Simulation summary

Ca(111) on Mo2C(111) (ζ-Fe2N structure) by r²SCAN+rVV10 → work of separation 2.33 J/m², work of adhesion (at most twice the metal's surface energy) 1.12 J/m², contact angle 0 degrees, spacing 1.64 Å